Computed values

G₀W₀@r2SCAN (with r2SCAN's spin-orbit coupling added) run on 2H-SnS2 finished: calculated min. direct gap (G0W0, incl. SOC) = 3.07 eV, calculated ΔEg (direct minus fundamental, SOC-corrected G0W0) = 0.62 eV
r²SCAN run on Y2ScGaN (space group P4/mmm) finished: Sc–N nearest-neighbor distance = 2.20 Å, Y–N nearest-neighbor distance = 2.37 Å, Y–Ga nearest-neighbor distance = 3.23 Å
r2SCAN+U+rVV10 shifted to the HSE06 gap run on Rb2MnBr3Cl (space group Ama2, No. 40) finished: absorption threshold for vertical transitions at α = 1 μm⁻¹ = 4.96 eV, calculated blueshift of the absorption onset from the bandgap = 0.09 eV, absorption threshold for vertical transitions at α = 10 μm⁻¹ = 5.96 eV, 589 nm absorption coefficient due to k-conserving transitions = 0.00 per μm, maximum theoretical PV efficiency for a 0.5-micrometer-thick absorber (direct absorption only) = 0.0 %
r2SCAN+U run on CuFe(PO4)2 (space group P1, No. 1) finished: ρλ along the worst axis = 847 ×10⁻¹⁶ Ω m², charge-current spin polarization Pj = 100 %
r2SCAN+rVV10 run on K2LaNpS4 (space group P2/m, No. 10) finished: electron effective mass along b = 0.71 m_0, CB effective mass me* at 2° from the a* direction = 0.75 m_0, electron effective mass along a direction 2° from [001] = 0.85 m_0
PBEsol with the coupling to phonons, with spin-orbit coupling run on ZrTaC2 (space group R-3m, No. 166) finished: electronic heat capacity coefficient γel (SOC included) = 4.08 mJ/(mol K²)
r2SCAN+rVV10 run on C14H13N5O5S (space group P-1) finished: mean Bader effective charge QB of C = 0.55 e, mean Bader effective charge QB of H = 0.17 e, mean Bader effective charge QB of O = -1.28 e, mean Bader effective charge QB of N = -1.33 e, mean Bader effective charge QB of S = 3.14 e
r2SCAN+rVV10 run on TlCeS2Cl (space group P2_1/m, No. 11) finished: distance to the convex hull = 107 meV per atom, atomisation energy per atom = 4.46 eV atom⁻¹, density = 5.06 g/cm^3, E_form (SOC) = -1.599 eV atom⁻¹